| compound | symmetry | case | functional | remark | result |
|---|---|---|---|---|---|
| Hf2SnV2S10 | P-3m1, #164 | lattice parameters set to Hf2SnV2Se10 values | HSEsol | - | largest spin moment on one atom 1.253 μB |
| WC-type vanadium(III) nitride(11-22) surface | - | - | DFT-r2SCAN | - | surface energy 3.36 J/m2 |
| CaMgGe | Pnma, #62 | Mg_i, defect formation energy minimized over growth conditions | r2SCAN with HSE06 band edges | further charges may be stable | formation energy with Fermi level at valence band top (charge +2) 2.64 eV; formation energy with Fermi level at valence band top (charge +1) 2.88 eV; formation energy with Fermi level at valence band top (charge 0) 3.16 eV |
| NaEuBO3 | C2/m, #12 | - | DFT-r2SCAN | - | quadrupole coupling size (B) 2.56 MHz; highest NQR line (B) 1.28 MHz |
| CoGa on β-Ga2O3(100) | - | - | r2SCAN with HSE06 band edges | this method failed its lab check | electron barrier 1.10 eV; hole barrier 3.08 eV |
| Ba3Pt2ScO9 | P-3m1, #164 | - | DFT-r2SCAN | - | resistivity times mean free path along worst axis 44.5 ×10⁻¹⁶ Ω m²; spin polarisation of current -99 % |
| BaBe2MnCl8 | R-3 | - | r2SCAN+U | - | magnetisation 0.22 T |
| NbSe2(0001) [P63/mmc]/CaNb2O6(100) [Pbcn] contact | - | - | r2SCAN+rVV10 with HSE06 band edges | this method failed a lab check: a barrier's change between two metals on one substrate | electron barrier 4.47 eV; hole barrier 0.817 eV |
| C4H9Cl2F3O3PTeSb | P21/c, #14 | - | r2SCAN+D3(BJ)-ATM | without LO-TO splitting | top optical phonon 3173 cm-1 |
| Ba2CeGaS5 | Cmc21, #36 | - | r2SCAN+rVV10 | - | field gradient Vzz (Ga) -6.01 ×10²¹ V/m²; field gradient's asymmetry (Ga) 0.16; quadrupole coupling size (Ga) 24.8 MHz; highest NQR line (Ga) 12.5 MHz |
| Cs2YbMgBi2 | P-4m2, #115 | - | r2SCAN+rVV10 | - | bulk over shear modulus 2.05; longitudinal sound speed 2.30 km/s; transverse sound speed 1.25 km/s; mean sound speed 1.40 km/s; Debye temperature 121 K; minimum lattice thermal conductivity 0.23 W/(m K) |
| Nd2Ni2Al(001) surface | Immm, #71 | spin-unpolarized | DFT-r2SCAN | - | surface energy 1.04 J/m2 |
| LiCaGa4 | P-6m2, #187 | - | DFT-r2SCAN | - | field gradient Vzz (Li) 0.01 ×10²¹ V/m²; field gradient Vzz (Ca) 0.59 ×10²¹ V/m²; field gradient's asymmetry (Ca) 0.00; quadrupole coupling size (Ca) 0.579 MHz; highest NQR line (Ca) 0.124 MHz |
| YCoSn2 | Cmcm, #63 | - | DFT-r2SCAN | - | states at the Fermi level 0.40 per eV per atom |
| HfZn | Cmcm, #63 | - | DFT-r2SCAN | - | mean Bader basin volume (Hf) 17.3 Å³; mean Bader basin volume (Zn) 18.9 Å³ |
| CsCu2Sc3Te6 | C2/m, #12 | - | r2SCAN with spin–orbit coupling | The undoped crystal's own electrons and holes change the coefficient by 10 μV/K or more up to 10¹⁹ per cm³ at 300 K, up to 10¹⁹ at 600 K and up to 10²⁰ at 900 K, and the second set's often at heavier doping and lower temperature too. Those values hang on the gap, and on giving electrons and holes the same relaxation time. r2SCAN usually makes a gap too narrow. HSE06 gives these bands a gap of 0.47 eV | undoped Seebeck coefficient (best conducting, 300 K) 155 μV/K; undoped Seebeck coefficient (best conducting, 600 K) 102 μV/K; undoped Seebeck coefficient (best conducting, 900 K) 73 μV/K; undoped Seebeck coefficient (second, 300 K) -98 μV/K; undoped Seebeck coefficient (second, 600 K) -108 μV/K; undoped Seebeck coefficient (second, 900 K) -107 μV/K |
| Ba2OSe | Pmn21, #31 | Se_i | r2SCAN+rVV10 with HSE06 band edges | further charges may be stable | zero phonon line (hole capture at charge -2) 1.76 eV; relaxation energy (hole capture at charge -2) 1.22 eV |
| CaCuMnTe3 | P21/m | at 300 K | r2SCAN+rVV10 | - | frequency below which heat is carried (50%) 31 cm-1; frequency below which heat is carried (90%) 78 cm-1 |
| Fe3Co9Si4 | Pm-3m, #221 | - | phonons alone in PBEsol, with the spins held in order, at 300 K | - | phonon-limited resistivity at 300 K 9.41 μΩ cm; phonon-limited mean free path of electrons at 300 K 13.4 nm |
| AgCuSe2 | C2/m | - | DFT-r2SCAN | - | unscreened plasma energy of free electrons 2.85 eV; least unscreened plasma energy over polarisations 1.48 eV; lowest plasmon 3.21 eV; interband onset 0.62 eV; width of clear window above plasmon 0.00 eV; plasmonic quality −ε1/ε2 at 633 nm 0.48 |
| Zr2Ag(101) surface | I4/mmm, #139 | terminated by half a layer of Ag, with Zr beneath | DFT-r2SCAN | - | outer atoms move out from slab middle (Ag) -0.08 Å |
| ScHfTe4 | P2/m, #10 | - | r2SCAN+rVV10 | - | quadrupole coupling size (Hf) 586 MHz; highest NQR line (Hf) 123 MHz |
| Ag2ZnGeTe4 | I-4, #82 | holes | r2SCAN with spin–orbit coupling | The undoped crystal's own electrons and holes change the coefficient by 10 μV/K or more up to 10¹⁹ per cm³ at 600 K and up to 10¹⁹ at 900 K, and the second set's often at heavier doping and lower temperature too. Those values, of which some even have their sign reversed, hang on the gap, and on giving electrons and holes the same relaxation time. r2SCAN usually makes a gap too narrow. HSE06 gives these bands a gap of 0.72 eV | highest power factor over relaxation time (with a coefficient of at least 100 microvolt per K, 300 K) 4.7 ×10¹⁰ W/(m K² s) |
| amorphous Fe63B25C7Cr5 | - | - | DFT-r2SCAN | a learned potential made the glass | density 7.057 g/cm³; mean coordination 11.615; mean bond length 2.398 Å; formation energy 0.053 eV/atom |
| KFe2S3 | Cmcm, #63 | - | DFT-r2SCAN | - | nearest neighbours (Fe–S) 2.21 Å; nearest neighbours (K–S) 3.44 Å |
| TlRe3Se4Cl2 | P-1, #2 | - | r2SCAN+rVV10 | - | mean electron mass 1.40 m_e |
| ScAgZnSn | Pmmm, #47 | - | DFT-r2SCAN | - | volume 19.2 Å³/atom |
| CrNb4S8 | P63/mmc, #194 | dilute Ta solute | DFT-r2SCAN | it replaces Nb; with a chemical potential of -3.39 eV for the replaced atom | heat of solution from its element -3.29 eV |
| Ba3SrCa5 | P63/mcm, #193 | - | DFT-r2SCAN | - | states at the Fermi level per eV per atom of its element (Ba 5d) 0.89; states at the Fermi level per eV per atom of its element (Sr 4d) 0.59; states at the Fermi level per eV per atom of its element (Ca 3d) 0.40 |
| C11H10N2O2S2 | P-1, #2 | - | r2SCAN+rVV10 | - | distance to the next valence band 0.03 eV |
| Ga3SbN3As | P3m1, #156 | lattice parameters set to Ga3AlN3As values | DFT-r2SCAN | - | mean distance to the nearest neighbour 1.967 Å; mean distance from the Sb site to its 3 nearest neighbours 2.145 Å |
| Ti2VGe2Si4 | C222, #21 | - | MACE-MPA-0 (machine-learned potential) | - | energy of formation -0.46 eV/atom |